First-principles data

r²SCAN+rVV10 gives triclinic CuPdCl$_{4}$ [P-1] a calculated minimum direct energy gap of 0.83 eV.
HSE06 hybrid DFT gives Bi6NpO12 [R-3] a calculated minimum direct energy gap of 3.17 eV.
HSE06 hybrid DFT gives monoclinic Ca$_{4}$PS$_{2}$Br [P2/m] a calculated minimum direct energy gap of 1.52 eV and a calculated SOC-corrected band gap of 1.52 eV.
HSE06 hybrid DFT predicts that triclinic C$_{15}$H$_{9}$BrCrO$_{3}$ [P-1] has a calculated minimum direct energy gap of 3.73 eV and a calculated SOC-corrected band gap of 3.69 eV.
r²SCAN+rVV10 predicts that GaAl5Sb6 [P31m] has a calculated minimum direct energy gap of 1.18 eV.
HSE06 hybrid DFT gives FrK2Cu3P2 [R-3m] a calculated minimum direct energy gap of 1.93 eV, a calculated SOC-corrected band gap of 1.93 eV and a calculated lowest direct energy gap with spin–orbit effects of 1.93 eV.
r2SCAN meta-GGA gives monoclinic BiNiO$_{3}$ [P2$_{1}$/c] a calculated minimum direct energy gap of 1.05 eV.
r²SCAN+rVV10 gives monoclinic K$_{3}$LaNp$_{2}$Te$_{6}$ [C2/m] a calculated minimum direct energy gap of 1.17 eV.
HSE06 hybrid DFT predicts that Na3Eu3AlP4 [P63mc] has a calculated minimum direct energy gap of 0.88 eV.
HSE06 hybrid DFT gives cubic Cs$_{2}$CaHgCl$_{6}$ [Fm-3m] a calculated minimum direct energy gap of 4.33 eV, a calculated SOC-corrected band gap of 4.00 eV and a calculated lowest direct energy gap with spin–orbit effects of 4.30 eV.
r²SCAN+U+rVV10 gives NiFe2Cl6 [I-42d] a calculated minimum direct energy gap of 2.62 eV.
HSE06 hybrid DFT predicts that AlO(OH) [Cmc21] has a calculated minimum direct energy gap of 7.34 eV and a calculated SOC-corrected band gap of 7.34 eV.